DFT results

lanthanum tantalum oxide (LaTaO$_{4}$) in I4$_{1}$/a, no. 88 | PET-OMat-S (machine-learned potential) | unit cell volume (Z = 4) 345.9 Å³
wurtzite SiGe | mBEEF | unit cell volume (4 atoms) 84.08 Å³
rubidium gold chloride (RbAuCl$_{4}$) in C2/c, no. 15 | HSE06 hybrid DFT | unit cell volume 766.8 Å³ | number of atoms in the cell 24
MnNi$_{2}$ intermetallic in Cmmm, no. 65 | r2SCAN meta-GGA | unit cell volume 137.9 Å³ | number of formula units Z 4 | volume per atom 11.49 Å³
magnesium cadmium fluoride (Mg$_{2}$CdF$_{6}$) in P$\bar{3}$1m, no. 162 | r2SCAN meta-GGA | unit cell volume (9 atoms) 109.7 Å³
Zr2TaFe in P4mm | PET-OMat-S (machine-learned potential) | unit cell volume (Z = 1) 74.17 Å³ | volume per atom 18.54 Å³
WMoSSe$_{3}$ in P3m1, no. 156 | GFN1-xTB (tight binding) (remark: doubtful: it relaxed to a cell whose proportions differ from the given one's by over 8%) | unit cell volume 112.4 Å³ | number of atoms in the cell 6
platinum sulfide (PtS$_{2}$) in P6$_{3}$mc, no. 186 | rev-vdW-DF2 | unit cell volume 116.2 Å³ | number of formula units Z 2 | volume per atom 19.37 Å³